| formula | functional | conventional cell volume (Z = 4) [Å³] | volume per atom [Å³] |
|---|---|---|---|
| NaCl-type baria | DFT-LDA | 162.6 | 20.33 |